[r2SCAN meta-GGA] orthorhombic BaSr2MoN4 [#31]: formation energy = -1.05 eV atom⁻¹